Task: estimate the r2SCAN+rVV10 result for TlBiTe<sub>2</sub> (R-3m).
Answer: mass density 7.97 g cm⁻³, decomposition energy ΔE<sub>d</sub> (compound minus competing phases) -39 meV per atom and cohesive energy 2.80 eV/atom
In the lab, it shows a density of 8.15 g/cm³ (X-ray density).

Q: What does DFT-r2SCAN give for Mn<sub>3</sub>Cr<sub>2</sub>O<sub>8</sub> (C2/m)?
A: The mass density is 4.77 g cm⁻³, the decomposition energy ΔE<sub>d</sub> (compound minus competing phases) is 100 meV per atom, the cohesive energy is 5.13 eV/atom and the DOS at the Fermi level is 0.27 per eV per atom.

Task: estimate the r2SCAN+U result for Cs<sub>4</sub>FeCr<sub>3</sub>O<sub>8</sub> (P-4).
Answer: mass density 4.88 g cm⁻³ and DOS at the Fermi level 0.09 per eV per atom

Q: What does r2SCAN+rVV10 give for BaSi<sub>2</sub>As<sub>2</sub> (P4<sub>2</sub>mc)?
A: The mass density is 4.57 g cm⁻³, the decomposition energy ΔE<sub>d</sub> (compound minus competing phases) is 1 meV per atom and the cohesive energy is 4.26 eV/atom.